Al3Ga4NP6 (R3m, no. 160) / HSE06 hybrid DFT / unit cell volume (hexagonal axes): 796.7 Å³ / number of formula units Z: 3